tetragonal HfO$_{4}$Sn (space group I4$_{1}$/amd, tetragonal)
functional: MACE-MPA-0+D3(BJ) (machine-learned potential)
unit cell volume (24 atoms): 317.2 Å³
volume per atom: 13.22 Å³

triclinic CoMoNi$_{2}$Si$_{4}$W (space group P1, triclinic)
functional: r2SCAN
unit cell volume: 125.0 Å³
number of formula units Z: 1

tetragonal AlGaN$_{3}$Sc (space group I4mm, tetragonal)
functional: PBEsol
cell volume (12 atoms): 117.0 Å³

tetragonal CuGaMg$_{4}$ (space group I422, tetragonal)
functional: PET-OMat-S (machine-learned potential)
unit cell volume (Z = 2): 230.8 Å³
volume per atom: 19.23 Å³

tetragonal BiRu$_{4}$ScZr$_{2}$ (space group I4/mmm, tetragonal)
functional: r2SCAN+rVV10
unit cell volume: 271.0 Å³
number of atoms in the cell: 16

C9H13N3O3 (space group P-1)
functional: r2SCAN+rVV10
cell volume V: 472.1 Å³
number of atoms in the cell: 56

orthorhombic GaHoPt (space group Pnma, orthorhombic)
functional: r2SCAN
conventional cell volume (Z = 4): 229.4 Å³

Pt5AgSi (space group P4/mmm)
functional: r2SCAN+SOC
volume of the conventional unit cell (7 atoms): 109.2 Å³

Li2IrSb (space group F-43m)
functional: r2SCAN
cell volume (16 atoms): 240.3 Å³

tetragonal AlGa$_{6}$N$_{8}$Sc (space group P-42m, tetragonal)
functional: PET-OMAD-S (machine-learned potential)
volume of the unit cell: 185.6 Å³
number of formula units Z: 1

C11b CuHf$_{2}$
functional: PET-MAD (a learned potential that was trained on r2SCAN), at its own relaxed structure and not DFT's
volume of the unit cell (Z = 2): 110.5 Å³

L12 Pt3Ag (space group Pm-3m)
functional: r2SCAN
unit cell volume (Z = 1): 62.44 Å³